DFT results

HSE06 predicts that Ag2H2F5 in C2/m, #12 has a sizes of the largest moments within atomic spheres (Ag) of 0.32 μB and a sizes of the largest moments within atomic spheres (F) of 0.14 μB. HSE06 predicts that Cu(HSeO3)2 in P21/c has a sizes of the largest moments within atomic spheres (Cu) of 0.76 μB. HSE06 predicts that Cs2(AsF6)F2 in C2/m, #12 has a sizes of the largest moments within atomic spheres (F) of 0.48 μB. HSE06 predicts that TlFeCrF6 in Cc, #9 has a sizes of the largest moments within atomic spheres (Fe) of 3.50 μB and a sizes of the largest moments within atomic spheres (Cr) of 2.43 μB. HSE06 gives Mg3Ti9O20 in P1 a sizes of the largest moments within atomic spheres (Ti) of 0.65 μB. HSE06 gives FeSnF4 in P-1 a sizes of the largest moments within atomic spheres (Fe) of 3.46 μB. HSE06 predicts that Rb2WF7 in C2/c, #15 has a sizes of the largest moments within atomic spheres (W) of 0.46 μB. HSE06 predicts that La2CoSnO6 in C2/m, #12 has a sizes of the largest moments within atomic spheres (Co) of 2.62 μB. HSE06 gives CsFePO4·6H2O in P1 a sizes of the largest moments within atomic spheres (Fe) of 3.52 μB. HSE06 predicts that Co8O2(AsO6)(AsO4)2 in C2/m has a sizes of the largest moments within atomic spheres (Co) of 2.65 μB. HSE06 predicts that V2Br3Cl in C2/m, #12 has a sizes of the largest moments within atomic spheres (V) of 2.51 μB. HSE06 predicts that Bi2Ga2Cr2O9 in Pbam, #55 has a sizes of the largest moments within atomic spheres (Cr) of 2.42 μB. HSE06 gives BiMg2CrO6 in Cmcm, #63 a sizes of the largest moments within atomic spheres (Cr) of 0.77 μB. HSE06 predicts that tavorite Li2FeV(PO4)2F2 has a sizes of the largest moments within atomic spheres (Fe) of 4.11 μB and a sizes of the largest moments within atomic spheres (V) of 1.53 μB. HSE06 predicts that CrTiO4 in P2/c, #13 has a sizes of the largest moments within atomic spheres (Cr) of 1.71 μB. HSE06 gives CuNi2Se3 in P21/m a sizes of the largest moments within atomic spheres (Ni) of 1.05 μB. HSE06 gives YCu3O4 in Pm-3n, #223 a sizes of the largest moments within atomic spheres (Cu) of 0.44 μB and a sizes of the largest moments within atomic spheres (O) of 0.21 μB. HSE06 predicts that Li2Ni3GaO8 in C2/m, #12 has a sizes of the largest moments within atomic spheres (Ni) of 0.87 μB. HSE06 gives La2MnSbO7 in Imma, #74 a sizes of the largest moments within atomic spheres (Mn) of 3.47 μB. HSE06 predicts that GaCr2O6 in P4_2/mnm, #136 has a sizes of the largest moments within atomic spheres (Cr) of 1.64 μB and a sizes of the largest moments within atomic spheres (O) of 0.23 μB. HSE06 predicts that K4U3Si4O17 in C2/m, #12 has a sizes of the largest moments within atomic spheres (U) of 1.67 μB. HSE06 gives double perovskite Sm2MgIrO6 (remark: 4f moments left out) a sizes of the largest moments within atomic spheres (Ir) of 0.51 μB. HSE06 gives MoBr2Cl in Pmmn, #59 a sizes of the largest moments within atomic spheres (Mo) of 2.01 μB. HSE06 gives GaVO2 in C2/m a sizes of the largest moments within atomic spheres (V) of 1.48 μB. HSE06 gives GaVO3 in P6_3/mmc, #194 a sizes of the largest moments within atomic spheres (V) of 1.62 μB. HSE06 gives GaV2O4 in I4_1/amd, #141 a sizes of the largest moments within atomic spheres (V) of 1.83 μB. HSE06 predicts that NaSrCrO4 in P21/m has a sizes of the largest moments within atomic spheres (Cr) of 0.76 μB. HSE06 predicts that Ca2VWO6 in P2_1/c, #14 has a sizes of the largest moments within atomic spheres (V) of 2.03 μB. HSE06 gives Rb3Hg2NiF9 in P-3m1, #164 a sizes of the largest moments within atomic spheres (Ni) of 1.75 μB. HSE06 predicts that MnSnWO6 in P-31c, #163 has a sizes of the largest moments within atomic spheres (Mn) of 4.35 μB. HSE06 gives Sr3MgMn2O7 in Pmm2, #25 a sizes of the largest moments within atomic spheres (Mn) of 3.79 μB. HSE06 predicts that FeCrO2Br2 in Pmm2 has a sizes of the largest moments within atomic spheres (Fe) of 3.93 μB, a sizes of the largest moments within atomic spheres (Cr) of 2.48 μB, a sizes of the largest moments within atomic spheres (O) of 0.21 μB and a sizes of the largest moments within atomic spheres (Br) of 0.20 μB.